PBEsol predicts that trigonal VFeC (space group P3m1) (remark: another spin order may be lower) has a total magnetic moment of 0.83 μB/formula unit.
r2SCAN predicts that Ni26Pt6Ge30BAs (space group Pm) has a total magnetic moment of 0.00 μB/formula unit.